DFT results

When Ca2TiO4 [I4/mmm] is calculated with M06-SX, the conventional cell volume is 174.7 Å³ and the number of formula units Z is 2.

When Sc2Bi2AsCl [P3m1] is calculated with r2SCAN+rVV10, the conventional cell volume is 315.9 Å³, the number of formula units Z is 2 and the volume per atom is 26.33 Å³.

When ordered Ba0.5Sr0.5Al3 [Pmma] is calculated with r²SCAN, the conventional cell volume is 401.1 Å³ and the number of atoms in the cell is 16.

When K2LiP [Cmcm] is calculated with WC, the conventional cell volume is 449.6 Å³ and the number of atoms in the cell is 16.

We ran AM05 on rubidium(I) oxide [R-3m] and found that its conventional cell volume (hexagonal axes) is 597.5 Å³ and its number of atoms in the cell is 18.

When ordered YSc1.5Al0.5N3 [C2/m] is calculated with PET-OMAD-S+D3(BJ) (machine-learned potential), the conventional cell volume is 275.7 Å³, the number of atoms in the cell is 24 and the volume per atom is 11.49 Å³.

When ZrTiSi [P-62m] is calculated with HISS, the conventional cell volume is 155.7 Å³ and the number of atoms in the cell is 9.

We ran r²SCAN on SrAg2Te2 [C2/c] and found that its conventional cell volume (20 atoms) is 625.2 Å³ and its volume per atom is 31.26 Å³.

We ran GGA-PBE on TaGe2Sb [R3m] and found that its conventional cell volume (hexagonal axes) is 259.2 Å³ and its number of formula units Z is 3.

We ran r²SCAN on ZrMnSi [Pnma] and found that its conventional cell volume is 194.8 Å³, its number of atoms in the cell is 12 and its volume per atom is 16.23 Å³.

We ran MACE-MPA-0 (machine-learned potential) on ordered Hf0.5Ti0.5Te2 [I-4m2] and found that its conventional cell volume is 352.4 Å³, its number of atoms in the cell is 12 and its volume per atom is 29.37 Å³.

We ran PET-OMAD-S (machine-learned potential) on Rh4Pt5 [I4/mmm] and found that its conventional cell volume (Z = 2) is 257.1 Å³.

When YBiS2Se [P2/m] is calculated with rVV10, the conventional cell volume is 274.7 Å³, the number of atoms in the cell is 10 and the volume per atom is 27.47 Å³.

When Cu4S3Se [P3m1] is calculated with MACE-MPA-0 (machine-learned potential), the conventional cell volume is 300.2 Å³, the number of formula units Z is 2 and the volume per atom is 18.76 Å³.

We ran PET-OMAD-S+D3(BJ) (machine-learned potential) on AgAlSSe [Cc] and found that its conventional cell volume (16 atoms) is 343.6 Å³.

We ran r2SCAN+U on FeMoO3 [R3c] and found that its conventional cell volume (hexagonal axes) is 333.9 Å³, its number of formula units Z is 6 and its volume per atom is 11.13 Å³.